{"compound": "Heusler NbNi2Ga", "space_group": "Fm-3m", "method": "DFT-PBEsol", "unit-cell volume [Å³]": 206.5, "number of atoms in the cell": 16}
{"compound": "Ti4NbC3N2", "space_group": "No. 166", "method": "DFT-r2SCAN", "unit-cell volume (hexagonal axes) [Å³]": 304.2, "number of atoms in the cell": 30}